Computed values

orthorhombic RuNbTaN₃ (space group No. 38); GGA-PBEsol; formation energy -0.69 eV/atom
orthorhombic Sr₅Si₂As₆ (space group No. 55); r2SCAN+rVV10; electrons per atom (filled shells, Si 3p) 2.5; electrons per atom (filled shells, As 4s) 1.7; band centre from the valence band top (filled shells, As 4s) -10.24 eV; electrons per atom (filled shells, As 4p) 4.4; band centre from the valence band top (filled shells, As 4p) -2.08 eV
WTiSi2 (space group Pmn21); r²SCAN; density of states within about 0.2 eV of the Fermi level 0.407 states/eV per atom
tetragonal AuPd₂Y₃ (space group No. 123); r²SCAN; formation energy -0.89 eV/atom
hexagonal BiZn₂K₂As (space group No. 187); HSE06; theoretical band gap 0.00 eV
monoclinic BiSnMg₄ (space group No. 12); r²SCAN; states at Fermi level with spin-orbit coupling 0.37 per eV per atom
Th2AsI2 (space group P-3m1); r2SCAN+rVV10; wavelength (dip in reflectance) 480 nm; reflectance (dip in reflectance) 12 %
perovskite CrInO₃; r2SCAN+U; hole mass (along c) 2.7 m_e; hole mass (along a) 3.4 m_e; hole mass (along b) 5.2 m_e
CaAl2Si2 (space group P-3m1); r²SCAN; formation energy -0.36 eV/atom
tetragonal Ga₄Pd₃Ca₂Ge (space group No. 115); r²SCAN; density 6.58 g/cm³
monoclinic TmNa₃Br₆ (space group No. 5); r2SCAN+rVV10 shifted to the HSE06 gap (remark: 4f levels left out); onset of direct absorption at 1 per μm 6.00 eV; theoretical onset above band gap 0.19 eV; onset of direct absorption at 10 per μm 6.17 eV; direct absorption at 589 nm 0.00 per μm; efficiency of an ideal solar cell 0.5 μm thick by direct absorption 0.0 %
orthorhombic VHfO₄ (space group No. 65); Meep, on r2SCAN with the gap of HSE06; wire-grid extinction ratio at 248 nm 27.8 dB; wire-grid transmittance at 248 nm 41 %